DFT results

Crystal; Space group; Theory; Result
AlAcN2; P21/c, #14; DFT (r2SCAN); unit cell volume (Z = 4) 250.7 Å³
Cs2NaTl3Cl6; C2/m; r²SCAN+rVV10; "cell volume V 794.4 Å³; number of atoms in the cell 24"
Cu2Mo3; I4/mmm, #139; DFT-PBEsol; volume of the conventional unit cell (Z = 2) 139.0 Å³
Ca(ClO4)2; P-3; DFT (r2SCAN); "unit-cell volume 175.2 Å³; number of formula units Z 1; volume per atom 15.93 Å³"
AlSeI; C2/m, #12; HSE06+D3; "cell volume V (12 atoms) 409.1 Å³; volume per atom 34.09 Å³"
Al4Ba3O9; P-31c, #163; DFT (r2SCAN); cell volume (Z = 2) 552.6 Å³
MgCd5S4Se2; Pmm2, #25; PET-OMAD-S (machine-learned potential); "cell volume V 305.4 Å³; number of formula units Z 1; volume per atom 25.45 Å³"
FeNiRbAs2; I-4m2, #119; SevenNet-0 (machine-learned potential); unit cell volume (10 atoms) 210.2 Å³
InLaYAl; F-43m; DFT (r2SCAN); "unit-cell volume (Z = 4) 435.1 Å³; volume per atom 27.19 Å³"
YSiB; I41md; DFT (r2SCAN); volume of the conventional unit cell (12 atoms) 179.9 Å³
full-Heusler TiRu2Ge; -; r²SCAN+rVV10; "volume of the conventional unit cell (16 atoms) 218.6 Å³; volume per atom 13.66 Å³"
Sn4As3; R-3m; revPBE+D3; "cell volume (hexagonal axes) 510.1 Å³; number of formula units Z 3; volume per atom 24.29 Å³"
Ca2LuWO6; C2/m; DFT-PBEsol; "volume of the conventional unit cell (20 atoms) 253.0 Å³; volume per atom 12.65 Å³"
ThNiCH; Pmmm, #47; DFT-PBEsol; "conventional cell volume 49.80 Å³; number of atoms in the cell 4"
Li2BO; P-3m1, #164; DFT-PBE; "volume of the unit cell 59.68 Å³; number of formula units Z 2; volume per atom 7.460 Å³"
ZnBa2O2Te; P4/mbm, #127; DFT (r2SCAN); "unit cell volume 277.4 Å³; number of formula units Z 2"